[DFT-r2SCAN] Sc2Pt9Sb (P4/mmm): bulk modulus B_0 = 215 GPa
[r2SCAN+U] KNaNpO3 (P21/m): m(Np) = 2.47 μB